compound, symmetry, functional, result
Cs3ScF6 (cesium hexafluoroscandate), P21/c, DFT-r2SCAN, 5p-projected electron count per Cs site in the occupied bands 5.9; VBM-referenced center of mass of the occupied Cs 5p partial DOS -4.63 eV; 3d-projected electron count per Sc site in the occupied bands 1.0; VBM-referenced center of mass of the occupied Sc 3d partial DOS -1.38 eV; 2p-projected electron count per F site in the occupied bands 5.7; VBM-referenced center of mass of the occupied F 2p partial DOS -0.77 eV
Nd3NiGaS7, P63, DFT-r2SCAN, 3p-projected electron count per S site in the occupied bands 4.7; VBM-referenced center of mass of the occupied S 3p partial DOS -2.28 eV
Sr-Y-Sn compound Sr3YSn6, R-3c, DFT-r2SCAN, 4d-projected electron count per Y site in the occupied bands 2.0; mean energy of the filled yttrium 4d states measured from the Fermi level -1.89 eV; 5s-projected electron count per Sn site in the occupied bands 1.5; mean energy of the filled tin 5s states measured from the Fermi level -7.25 eV; 5p-projected electron count per Sn site in the occupied bands 3.1; mean energy of the filled tin 5p states measured from the Fermi level -2.02 eV
zinc scandium telluride ZnScTe, R-3m, r²SCAN+rVV10, 3d-projected electron count per Zn site in the occupied bands 9.9; mean energy of the filled zinc 3d states measured from the Fermi level -7.79 eV; 3d-projected electron count per Sc site in the occupied bands 2.0; mean energy of the filled scandium 3d states measured from the Fermi level -2.56 eV; 5s-projected electron count per Te site in the occupied bands 1.8; mean energy of the filled tellurium 5s states measured from the Fermi level -11.70 eV
Na2NpTaN4, P2/m, DFT-r2SCAN, 6d-projected electron count per Np site in the occupied bands 1.7; VBM-referenced center of mass of the occupied Np 6d partial DOS -4.12 eV; 5f-projected electron count per Np site in the occupied bands 3.8; VBM-referenced center of mass of the occupied Np 5f partial DOS -1.50 eV; 5d-projected electron count per Ta site in the occupied bands 2.6; VBM-referenced center of mass of the occupied Ta 5d partial DOS -4.23 eV
Li-Mo-Fe-Al compound LiMoFeAl, F-43m, DFT-r2SCAN, 4d-projected electron count per Mo site in the occupied bands 5.4; mean energy of the filled molybdenum 4d states measured from the Fermi level -2.51 eV; 3d-projected electron count per Fe site in the occupied bands 7.0; mean energy of the filled iron 3d states measured from the Fermi level -1.84 eV; 3p-projected electron count per Al site in the occupied bands 2.5; mean energy of the filled aluminum 3p states measured from the Fermi level -2.87 eV
Y4Ni2GaGe4, C2/m, DFT-r2SCAN, 4p-projected electron count per Ga site in the occupied bands 2.1; mean energy of the filled gallium 4p states measured from the Fermi level -2.66 eV; 4s-projected electron count per Ge site in the occupied bands 1.3; mean energy of the filled germanium 4s states measured from the Fermi level -8.96 eV; 4p-projected electron count per Ge site in the occupied bands 3.1; mean energy of the filled germanium 4p states measured from the Fermi level -2.93 eV
KCu2TeCl8, P-1, r²SCAN+U+rVV10, 5p-projected electron count per Te site in the occupied bands 2.6; 3p-projected electron count per Cl site in the occupied bands 5.5; VBM-referenced center of mass of the occupied Cl 3p partial DOS -2.78 eV
La-Pd-Cu compound La4PdCu, P4/mcc, DFT-r2SCAN, 5d-projected electron count per La site in the occupied bands 2.3; mean energy of the filled lanthanum 5d states measured from the Fermi level -1.27 eV; 4f-projected electron count per La site in the occupied bands 0.1; mean energy of the filled lanthanum 4f states measured from the Fermi level -1.25 eV; 4d-projected electron count per Pd site in the occupied bands 9.2; mean energy of the filled palladium 4d states measured from the Fermi level -3.31 eV
lanthanum iron carbide LaFeC, Fmmm, r²SCAN+rVV10, 5d-projected electron count per La site in the occupied bands 2.2; mean energy of the filled lanthanum 5d states measured from the Fermi level -2.27 eV; 4f-projected electron count per La site in the occupied bands 0.2; mean energy of the filled lanthanum 4f states measured from the Fermi level -1.92 eV; 3d-projected electron count per Fe site in the occupied bands 6.7; mean energy of the filled iron 3d states measured from the Fermi level -2.62 eV
FrCuAm2S4, Cmcm, r²SCAN+rVV10, 3d-projected electron count per Cu site in the occupied bands 9.6; mean energy of the filled copper 3d states measured from the Fermi level -2.43 eV; 6d-projected electron count per Am site in the occupied bands 1.9; 5f-projected electron count per Am site in the occupied bands 6.5; mean energy of the filled americium 5f states measured from the Fermi level -0.70 eV; 3p-projected electron count per S site in the occupied bands 4.7
Fe-Ni compound FeNi2, Cmcm, DFT-r2SCAN, 3d-projected electron count per Fe site in the occupied bands 6.7; mean energy of the filled iron 3d states measured from the Fermi level -2.92 eV; 3d-projected electron count per Ni site in the occupied bands 8.8; mean energy of the filled nickel 3d states measured from the Fermi level -2.38 eV